At the r2SCAN meta-GGA level, tetragonal Ca3BN3 (space group No. 123) shows a mass-specific isochoric heat capacity at 298 K of 0.765 kJ/(kg K).
At the r2SCAN meta-GGA level, rhombohedral Ga7S10 (space group No. 155) shows a mass-specific isochoric heat capacity at 298 K of 0.466 kJ/(kg K).
At the r2SCAN meta-GGA level, orthorhombic Ba2CuF6 (space group No. 64) shows a mass-specific isochoric heat capacity at 298 K of 0.447 kJ/(kg K).
According to r²SCAN+U, trigonal NiTiTeO6 (space group No. 163) has a mass-specific isochoric heat capacity at 298 K of 0.492 kJ/(kg K).
At the r2SCAN meta-GGA level, tetragonal LiGdCl4 (space group No. 88) shows a mass-specific isochoric heat capacity at 298 K of 0.455 kJ/(kg K).
At the r²SCAN+U level, langasite-type Sr3Fe3SbSi2O14 shows a mass-specific isochoric heat capacity at 298 K of 0.504 kJ/(kg K).
According to r²SCAN+rVV10, tetragonal HgCdS2 (space group No. 122) has a mass-specific isochoric heat capacity at 298 K of 0.247 kJ/(kg K).
According to r²SCAN+rVV10, orthorhombic Ba2BiInSe5 (space group No. 36) has a mass-specific isochoric heat capacity at 298 K of 0.220 kJ/(kg K).
According to r2SCAN meta-GGA, orthorhombic Nd4O4Se3 (space group No. 38) has a mass-specific isochoric heat capacity at 298 K of 0.275 kJ/(kg K).
According to r2SCAN meta-GGA, tetragonal HgZnS2 (space group No. 122) has a mass-specific isochoric heat capacity at 298 K of 0.279 kJ/(kg K).
At the r2SCAN meta-GGA level, Al4SnS7 (space group Pmn21) shows a mass-specific isochoric heat capacity at 298 K of 0.565 kJ/(kg K).
At the r²SCAN+rVV10 level, tetragonal AgIn5Se8 (space group No. 111) shows a mass-specific isochoric heat capacity at 298 K of 0.255 kJ/(kg K).